DFT results

SOGGA run on Ru6CoNi3 (P4mm, no. 99), (001) biaxial strain, ε = -3.6% finished: N(E) within ~0.2 eV of E_F = 1.301 states/eV per atom, spin polarization around the Fermi energy = -3.07 %
DFT (r2SCAN) run on (1 0 0)-oriented HfCo2Ga5 surface (I4/mmm, no. 139), 5.9 Å thick film finished: N(E) within ~0.2 eV of E_F = 0.450 states/eV per atom, highest spin magnetic moment among all atomic sites = 1.371 Bohr magnetons
mBEEF run on Mg2AuIn (P4/mmm) finished: N(E) within ~0.2 eV of E_F = 0.304 states/eV per atom, average v_F = 12.51 10⁵ m/s
hybrid DFT (HSE06) run on Mo4W3Al (Pmmm, no. 47), lattice parameters set to Ta4W3Al values finished: N(E) within ~0.2 eV of E_F = 0.654 states/eV per atom
r²SCAN+rVV10 run on Hf2CrN3 (Immm), +0.75% biaxial strain in the (001) plane finished: N(E) within ~0.2 eV of E_F = 0.244 states/eV per atom, spin polarization around the Fermi energy = -10.92 %, highest spin magnetic moment among all atomic sites = 2.701 Bohr magnetons
vdW-DF3-opt1 run on Mg3Sc2Os (P4/mmm, no. 123) finished: N(E) within ~0.2 eV of E_F = 0.426 states/eV per atom
rVV10 run on MoVS4 (Cm, no. 8) finished: N(E) within ~0.2 eV of E_F = 0.576 states/eV per atom
HISS run on YMo2Si2C (P4/mmm, no. 123) finished: N(E) within ~0.2 eV of E_F = 0.285 states/eV per atom
HSE06+D3(BJ) run on TiPt2Se3Te3 (P3m1, no. 156), lattice parameters set to HfPt2Se3Te3 values finished: N(E) within ~0.2 eV of E_F = 0.183 states/eV per atom
DFT (LDA) run on Mg3Pd4Al2 (P-3m1, no. 164) finished: N(E) within ~0.2 eV of E_F = 0.367 states/eV per atom
DFT (r2SCAN) run on Ni3In2Te2 (C2/m), +1.5% biaxial strain in the (100) plane finished: N(E) within ~0.2 eV of E_F = 0.482 states/eV per atom, strain-induced change in total energy = 3.057 meV atom⁻¹, half-trace of the in-plane stress tensor (compression negative) = 1.708 GPa
hybrid DFT (HSE06) run on W3Ti (Fm-3m), on the lattice of W3Mo (remark: doubtful) finished: N(E) within ~0.2 eV of E_F = 0.685 states/eV per atom